First-principles data

r²SCAN+rVV10 run on Cd3BeTe4 [P-43m] finished: E_f = -0.47 eV atom⁻¹